Within r2SCAN, a dilute Cu impurity in WMo2C3 (R32) is found to have an enthalpy of solution of Cu of 3.93 eV, a Cu dissolution enthalpy under solute-saturated conditions of 3.93 eV, a change in crystal volume on incorporating a single copper impurity of -1.0 Å^3 and a heat of solution at saturation minus that from the element of 0.00 eV.

Within r2SCAN, a dilute Cu impurity in NbW5 (Cmmm) is found to have an enthalpy of solution of Cu of 1.81 eV, a Cu dissolution enthalpy under solute-saturated conditions of 1.81 eV, a change in crystal volume on incorporating a single copper impurity of -4.8 Å^3 and a heat of solution at saturation minus that from the element of 0.00 eV.